| Compound | Space group | Case | Functional | Result |
|---|---|---|---|---|
| LiSrCaGe3 | Fmmm, no. 69 | - | r²SCAN | volume 23.6 Å³/atom |
| delafossite copper indium oxide | R-3m, no. 166 | (01-15)-oriented surface, half a plane of Cu termination above InO2 | r²SCAN | calculated gap at face 0.68 eV |
| Na4Mg(SCN)6 | P-31c, no. 163 | - | r²SCAN | strongest infrared line 2149 cm-1; strongest infrared line's intensity 5182 km/mol; total infrared intensity 8002 km/mol; highest polar longitudinal frequency 2173 cm-1 |
| Y2MgPd2 | Immm | - | r²SCAN | field gradient Vzz (Pd) 9.70 ×10²¹ V/m²; field gradient's asymmetry (Pd) 0.48; quadrupole coupling size (Pd) 155 MHz; highest NQR line (Pd) 44.6 MHz |